r²SCAN+D3(BJ)-ATM run on triclinic NaLa₂TaS₄O₂ (#1) (remark: doubtful: it includes the strain energy of another functional's geometry) finished: alloy formation enthalpy from the R3 parent compounds NaLa₂TaO₆ and NaLa₂TaS₆ = -56.48 meV atom⁻¹
hybrid DFT (HSE06) run on Ga3AlSbP3 (Pm) finished: formation energy from the elements = -0.4 eV per atom